## C8H12Cl6N4O2Re (space group P2_1/c)
r2SCAN+rVV10 results
Re atomic magnetic moment μ(Re): 1.81 Bohr magnetons

## Ba8 Ca2 Sr1 (space group C2/m)
r2SCAN results
Sr atomic magnetic moment μ(Sr): 0.07 Bohr magnetons

## F6 Fe1 Pu1 (space group P-1)
r2SCAN+U results
Fe atomic magnetic moment μ(Fe): 3.72 Bohr magnetons
Pu atomic magnetic moment μ(Pu): -3.80 Bohr magnetons

## Ta2Co3Ni2 (space group C2/m)
r2SCAN results
Ta atomic magnetic moment μ(Ta): -0.17 Bohr magnetons
Ni atomic magnetic moment μ(Ni): 0.04 Bohr magnetons

## Br6 Ga1 Li1 U1 (space group P-31c)
r2SCAN+U results
U atomic magnetic moment μ(U): 1.94 Bohr magnetons

## I4 In1 Np1 (space group C2/c)
r2SCAN+rVV10 results
Np atomic magnetic moment μ(Np): 3.84 Bohr magnetons

## Cs3 Np1 Se6 Tl2 (space group C2/m)
r2SCAN+rVV10 results
Tl atomic magnetic moment μ(Tl): 0.05 Bohr magnetons
Np atomic magnetic moment μ(Np): 3.08 Bohr magnetons

## Cs1 Cu1 F5 Ni1 (space group Imma)
r2SCAN+U results
Cu atomic magnetic moment μ(Cu): -0.75 Bohr magnetons
Ni atomic magnetic moment μ(Ni): 1.74 Bohr magnetons

## Co1 Fe6 Ir1 (space group Cmmm)
r2SCAN results
Co atomic magnetic moment μ(Co): 1.97 Bohr magnetons
Ir atomic magnetic moment μ(Ir): 0.77 Bohr magnetons

## Br6 Cu2 Rh1 (space group C2/m)
r2SCAN+U+rVV10 results
Cu atomic magnetic moment μ(Cu): 0.26 Bohr magnetons

## K1 Li1 O3 Pu1 (space group P2_1/m)
r2SCAN results
Pu atomic magnetic moment μ(Pu): 3.50 Bohr magnetons

## Cr3 Fe9 Y1 (space group Imm2)
r2SCAN results
Y atomic magnetic moment μ(Y): -0.34 Bohr magnetons

## Co2 Fe5 (space group I4/mmm)
r2SCAN results
Co atomic magnetic moment μ(Co): 2.01 Bohr magnetons

## Cl5 O1 Rb2 U1 (space group I4mm)
r2SCAN+U results
U atomic magnetic moment μ(U): 0.79 Bohr magnetons
O atomic magnetic moment μ(O): -0.06 Bohr magnetons

## Ca2 Ce1 P4 Pa1 (space group P2/m)
r2SCAN results
Ce atomic magnetic moment μ(Ce): 0.83 Bohr magnetons
Pa atomic magnetic moment μ(Pa): 0.04 Bohr magnetons

## C12H11Br2CuN3 (space group P2_1)
r2SCAN+rVV10 results
Cu atomic magnetic moment μ(Cu): 0.61 Bohr magnetons

## CmClF2 (space group Cmcm)
r2SCAN results
local magnetic moment on Cm: 6.50 Bohr magnetons

## Al3 Fe1 Mn2 (space group P4/mmm)
r2SCAN results
Mn atomic magnetic moment μ(Mn): 2.83 Bohr magnetons
Fe atomic magnetic moment μ(Fe): -2.61 Bohr magnetons

## Mg30CoHfO32 (space group P4/mmm)
r2SCAN+U results
Co atomic magnetic moment μ(Co): 1.84 Bohr magnetons
Hf atomic magnetic moment μ(Hf): 0.32 Bohr magnetons

## Ag2 Ca1 F6 Ni1 (space group Pmmn)
r2SCAN+U results
Ni atomic magnetic moment μ(Ni): 1.75 Bohr magnetons

## Cs2TlCeF6 (space group Fm-3m)
r2SCAN+U results
Ce atomic magnetic moment μ(Ce): 0.93 Bohr magnetons

## Cr1 Mo5 Si2 (space group P-4m2)
r2SCAN results
Cr atomic magnetic moment μ(Cr): 1.26 Bohr magnetons

## Nb3 O12 Ra4 V1 (space group Im-3m)
r2SCAN+U results
Nb atomic magnetic moment μ(Nb): -0.09 Bohr magnetons
V atomic magnetic moment μ(V): 2.06 Bohr magnetons

## Fe1 Ni1 Ru1 Ta1 (space group Pmmm)
r2SCAN results
Ta atomic magnetic moment μ(Ta): -0.26 Bohr magnetons
Fe atomic magnetic moment μ(Fe): 2.66 Bohr magnetons
Ni atomic magnetic moment μ(Ni): 0.19 Bohr magnetons
Ru atomic magnetic moment μ(Ru): 0.32 Bohr magnetons